Simulation summary

1. TiSbTe4 (C2/m): r2SCAN+rVV10 unit-cell volume 361.3 Å³, number of atoms in the cell 12, volume per atom 30.11 Å³
2. LiF (Fm-3m): WC unit-cell volume 66.01 Å³, number of atoms in the cell 8